First-principles data

* monoclinic HgTl$_{2}$I$_{2}$F$_{2}$ (space group C2/m): r2SCAN+rVV10 monolayer electron affinity χ 3.85 eV, layer height h from lowest to highest nucleus 4.05 Å, bulk layer spacing d 6.81 Å, distance of closest approach between atoms of different layers 3.86 Å